Simulation summary

## MnCsAs (space group P4/nmm, tetragonal)
DFT-LDA results
remark: not the ground state; doubtful: it includes the strain energy of another functional's geometry
formation energy: -0.2 eV/atom